Computed values

Cu<sub>3</sub>PS<sub>4</sub> (space group I-42m), electrons in the conduction band
functional: HSE06+SOC
thermoelectric power (TEP) at 600 K with doping of 1e+18 per cubic centimetre: -607 μV K⁻¹
thermoelectric power (TEP) at 600 K with doping of 1e+19 per cubic centimetre: -410 μV K⁻¹
thermoelectric power (TEP) at 600 K with doping of 1e+20 per cubic centimetre: -223 μV K⁻¹
thermoelectric power (TEP) at 600 K with doping of 1e+21 per cubic centimetre: -100 μV K⁻¹

Ag3P11 (space group Cm), holes
functional: r2SCAN+SOC
remark: The undoped crystal's own electrons and holes change the coefficient by 10 μV/K or more up to 10¹⁸ per cm³ at 900 K, and the second set's often at heavier doping and lower temperature too. Those values hang on the gap, and on giving electrons and holes the same relaxation time. r2SCAN usually makes a gap too narrow. HSE06 gives these bands a gap of 1.44 eV
thermoelectric power (TEP) at 600 K with doping of 1e+18 per cubic centimetre: 472 μV K⁻¹
thermoelectric power (TEP) at 600 K with doping of 1e+19 per cubic centimetre: 278 μV K⁻¹
thermoelectric power (TEP) at 600 K with doping of 1e+20 per cubic centimetre: 116 μV K⁻¹
thermoelectric power (TEP) at 600 K with doping of 1e+21 per cubic centimetre: 55 μV K⁻¹

Bi<sub>2</sub>Ge<sub>2</sub>S<sub>5</sub> (space group P-3m1), electrons in the conduction band
functional: r2SCAN+SOC
remark: The undoped crystal's own electrons and holes change the coefficient by 10 μV/K or more up to 10¹⁹ per cm³ at 600 K and up to 10²⁰ at 900 K, and the second set's often at heavier doping and lower temperature too. Those values, of which some even have their sign reversed, hang on the gap, and on giving electrons and holes the same relaxation time. r2SCAN usually makes a gap too narrow. HSE06 gives these bands a gap of 0.62 eV
thermoelectric power (TEP) at 600 K with doping of 1e+19 per cubic centimetre: -287 μV K⁻¹
thermoelectric power (TEP) at 600 K with doping of 1e+20 per cubic centimetre: -152 μV K⁻¹
thermoelectric power (TEP) at 600 K with doping of 1e+21 per cubic centimetre: -66 μV K⁻¹

Ca4ZnO5 (space group I4), electrons
functional: HSE06+SOC
thermoelectric power (TEP) at 600 K with doping of 1e+18 per cubic centimetre: -472 μV K⁻¹
thermoelectric power (TEP) at 600 K with doping of 1e+19 per cubic centimetre: -277 μV K⁻¹
thermoelectric power (TEP) at 600 K with doping of 1e+20 per cubic centimetre: -110 μV K⁻¹